First-principles data

amorphous Ge35As24Se41
functional: DFT (r2SCAN)
remark: a learned potential made the glass
static dielectric constant: 14.857

RbLaO2 in R-3m, at 300 kelvin
functional: DFT (r2SCAN)
κ_lat: 4.4 W/m-K
isotopically pure κph: 4.4 W/m-K
lattice contribution to the thermal conductivity with 100 nm grains: 3.6 W/m-K
phonon thermal diffusivity: 2.3 mm²/s
constant-volume heat capacity: 1.90 MJ/(m³ K)
anharmonic phonon line width in % of frequency (heat-capacity-weighted average): 3.2

UNi4P2 in P4_2/mnm
functional: DFT (r2SCAN)
U 6d partial density of states at the Fermi level per eV per U atom: 0.33
U 5f partial density of states at the Fermi level per eV per U atom: 1.12
Ni 3d partial density of states at the Fermi level per eV per Ni atom: 0.71
P 3p partial density of states at the Fermi level per eV per P atom: 0.31

Ba2CuO2F in R-3m, ε_biax = -1% in the (0001) plane
functional: DFT (PBEsol)
lowest zone-center optical phonon frequency (negative if imaginary): 44.19 1/cm
mean clamped-ion dielectric constant: 3.760
static refractive index n(0) averaged over directions: 1.939
ne − no: -0.142